Computed values

Crystal  Space group  Method  Result
HfTiNbAu  P4mm  r²SCAN  hull distance 66 meV/atom; cohesive energy of the solid 5.50 eV atom⁻¹; DOS(E$_{F}$) 0.96 per eV per atom; bare linear specific-heat coefficient γ$_{b}$ 9.08 mJ/(mol K²); ρ 11.73 g/cm^3; E$_{form}$ (SOC) -0.296 eV atom⁻¹
PdBr$_{4}$  I4$_{1}$md, tetragonal  PBEsol+DMFT  Sommerfeld constant 10.875 mJ/(mol K²)